At the hybrid DFT (HSE06) level, CsTlHfO₃ (Cmcm, orthorhombic) shows a magnetic moment of 0.00 μB/formula unit. According to r2SCAN+U, RbCoF₄ (Cm, monoclinic) (remark: the magnetic order is undecided) has a magnetic moment of 1.33 μB per formula unit. According to r2SCAN+rVV10, RhSn₂ (Cmce, orthorhombic) has a magnetic moment of 0.00 μB/formula unit. According to r2SCAN+rVV10, Bi₂PN (P2, monoclinic) has a total spin moment per formula unit of 0.00 μB.